Simulation summary

| formula | symmetry | theory | cell volume (hexagonal axes) [Å³] | number of formula units Z |
|---|---|---|---|---|
| Sc4AlN5 | R-3m | PET-MAD-S 1.6 (machine-learned potential) | 319.5 | 3 |